Simulation summary

According to r2SCAN+U, trigonal FeMn₂KO₆ in P-31m (temperature: 300) has a four-phonon scattering fraction for heat-carrying modes at 300 K from the Boltzmann transport equation with r2SCAN+U of 16.4 % and a phonon mean free path at 50% cumulative lattice thermal conductivity at 300 K (BTE, r2SCAN+U) of 11.8 nm. At the r2SCAN+U+rVV10 level, orthorhombic VOCl in Pmmn shows a four-phonon scattering fraction for heat-carrying modes at 300 K from the Boltzmann transport equation with r2SCAN+U of 19.1 % and a phonon mean free path at 50% cumulative lattice thermal conductivity at 300 K (BTE, r2SCAN+U) of 48.9 nm.